DFT results

Ba3ZnO4 in Amm2 by GW (G0W0 from r2SCAN) → calculated smallest direct gap 3.130 eV, median energy of the optical transitions 8.898 eV
Sc<sub>4</sub>RbCs<sub>3</sub>S<sub>8</sub> in R3m by WC (remark: doubtful: it includes the strain energy of another functional's geometry) → energy of mixing from CsScS2 and RbScS2 in the R3m structure 2.995 meV/atom
Ga<sub>3</sub>Rh<sub>4</sub>Mn in Pmmm by DFT-r2SCAN → plasma frequency 3.79 eV, rms Fermi velocity 6.17 ×10⁵ m/s, resistivity times mean free path 23.5 ×10⁻¹⁶ Ω m², lowest plasma frequency 3.56 eV, highest plasma frequency 3.99 eV, resistivity times mean free path along best axis 21.0 ×10⁻¹⁶ Ω m²
PdTlH<sub>2</sub>F<sub>8</sub> in P-1 by r2SCAN+rVV10 → formation energy -1.68 eV/atom
Fe3(PO4)2·8H2O in C2/m by r2SCAN+U+rVV10 → elastic constant (C11) 100 GPa, elastic constant (C12) 25.4 GPa, elastic constant (C13) 48.9 GPa, elastic constant (C22) 57.0 GPa, elastic constant (C23) 32.4 GPa, elastic constant (C33) 115 GPa
Ga<sub>2</sub>CuLiTe<sub>4</sub> in I-4 by r2SCAN+rVV10 → elastic constant (C16) 0.8 GPa
orthorhombic zirconium tungstate phosphate, V<sub>W</sub> by DFT-HSE06 → transition level above valence band (-1/-2) 3.64 eV, transition level below conduction band (-1/-2) 1.64 eV, transition level above valence band (-2/-4) 4.38 eV, transition level below conduction band (-2/-4) 0.90 eV
In<sub>2</sub>O<sub>3</sub>–ZnO glass (90.5 mol% In<sub>2</sub>O<sub>3</sub>, 9.5 mol% ZnO) by r2SCAN+rVV10 (remark: a learned potential made the glass) → density 6.803 g/cm³, Young's modulus 104.079 GPa, mean coordination of the cations 5.496, mean bond length 2.153 Å, formation energy -1.755 eV/atom
monoclinic zirconium oxide, (C<sub>O</sub>–C<sub>O</sub>) defect complex by DFT-r2SCAN (remark: C_O–C_O(+6) may not be converged; a level of C_O–C_O may be missing) → metastable transition level above valence band (+7/+6) -0.28 eV, metastable transition level above valence band (+6/+5) 1.41 eV
V<sub>2</sub>K<sub>2</sub>RbCsO<sub>7</sub> in C2/m by r2SCAN shifted to the HSE06 gap → onset of direct absorption at 1 per μm 5.08 eV, calculated onset above band gap 0.01 eV, onset of direct absorption at 10 per μm 5.28 eV, direct absorption at 589 nm 0.00 per μm, efficiency of an ideal solar cell 0.5 μm thick by direct absorption 0.0 %
WTa in P2<sub>1</sub>/m by DFT-r2SCAN → mean Bader charge (Ta) 0.47 e, mean Bader charge (W) -0.47 e
Ba2LaTaO6 in C2/m, Sr substituting for La, 1 in 4 by RS-DDH (remark: doubtful: the k-mesh, or the interpolation on it, may be too coarse) → calculated widest gap near the Fermi level 4.832 eV, calculated gap between filled and empty levels 0.431 eV
CuYCaTeSe<sub>2</sub> in Cmcm, N<sub>Te</sub> by r2SCAN+rVV10 with HSE06 band edges → transition level above valence band (0/-1) 0.25 eV, transition level below conduction band (0/-1) 1.21 eV
BaZr(BO<sub>3</sub>)<sub>2</sub> (barium zirconium borate) in R-3c by DFT-r2SCAN → mean Bader charge (Ba) 1.69 e, mean Bader charge (Zr) 2.76 e, mean Bader charge (B) 2.42 e, mean Bader charge (O) -1.55 e
GaAgTeS in Cc by r2SCAN+rVV10 → mean Bader basin volume (Ag) 23.1 Å³, mean Bader basin volume (Ga) 15.1 Å³, mean Bader basin volume (Te) 37.0 Å³, mean Bader basin volume (S) 26.2 Å³
InCa<sub>2</sub>SbN in P4/mmm by DFT-r2SCAN → states at Fermi level with spin-orbit coupling 0.16 per eV per atom
C7H5N4Tl in C2/c by r2SCAN+rVV10 → calculated layer band gap 3.34 eV, calculated layer least direct gap 3.64 eV, calculated layer band gap with spin-orbit coupling 3.16 eV
In<sub>5</sub>P<sub>3</sub>S<sub>3</sub> in Pmm2 by r2SCAN+rVV10 (remark: without LO-TO splitting) → highest zone-center phonon frequency 370 cm-1
LiBC (lithium borocarbide) in P6<sub>3</sub>/mmc, neutral V<sub>Li</sub>, Li-rich growth conditions by DFT-r2SCAN → formation energy 1.94 eV
PuKO<sub>2</sub> in R-3m by r2SCAN+U → electrons per atom (filled shells, O 2p) 4.9, band centre from the valence band top (filled shells, O 2p) -3.79 eV
Mg<sub>23</sub>Y<sub>6</sub> in Fm-3m by DFT-r2SCAN → unscreened plasma energy of free electrons 2.21 eV, lowest plasmon 11.19 eV, plasmonic quality −ε1/ε2 at 633 nm 0.43, sunlight absorbed by an opaque piece 29 %, daylight through a 10 nm film 22 %, mean interband ε2 from 800 to 2500 nm 62
CuNi<sub>4</sub>Y in P-6m2 by DFT-r2SCAN → site moments (Y) -0.05 μB
La3Sn7 in Cmmm by DFT-r2SCAN → width of hyperbolic range 0.00 eV, mean interband ε2 from 800 to 2500 nm 50
Ga<sub>3</sub>LaCaS<sub>7</sub> in P2<sub>1</sub> by DFT-r2SCAN → electrons per atom (filled shells, S 3p) 4.8, band centre from the valence band top (filled shells, S 3p) -2.01 eV
Ga<sub>3</sub>K<sub>3</sub>SeS<sub>2</sub>Te<sub>3</sub> in P1 by r2SCAN+D3(BJ) → bulk modulus 35 GPa
AcHFI in R3m by r2SCAN+D3(BJ) → mean electron effective mass 0.83 m_e
AlGa<sub>3</sub>PAs<sub>3</sub> in Pmm2, (001) plane strained biaxially by +3%, remaining dimensions unchanged by DD-r2SCANH → calculated smallest direct gap 1.454 eV
TaMoC in P4/nmm by PBEsol + spin-orbit coupling → plasma energy 5.9 eV, root mean square Fermi speed 0.51 ×10⁶ m/s, coupling weighted logarithmic mean phonon energy 21 meV, coupling weighted root mean square phonon energy 34 meV, lambda times mean square phonon energy 1000 meV², phonon energy below which half of lambda lies 18 meV
MnCo2PtNi4 in P4/mmm by DFT-r2SCAN → formation energy -0.10 eV/atom
AlCuSeS in I2<sub>1</sub>2<sub>1</sub>2<sub>1</sub> by DFT-r2SCAN → electron density of states mass 0.24 m_e, effective density of conduction states at 300 K 2.9e+18 per cm³, distance to the next conduction band 0.45 eV, hole mass 1.3 m_e, hole density of states mass 1.4 m_e, effective density of valence states at 300 K 4.2e+19 per cm³
B2 ruthenium monosilicide, shear strain of +3.38% between the [110] and [001] directions by DFT-r2SCAN → lowest optical phonon at the zone centre (negative if imaginary) 196.0 cm⁻¹
ordered MgTe<sub>0.75</sub>S<sub>0.25</sub> in Cm by DFT-r2SCAN → lowest optical phonon at the zone centre (negative if imaginary) 43.83 cm⁻¹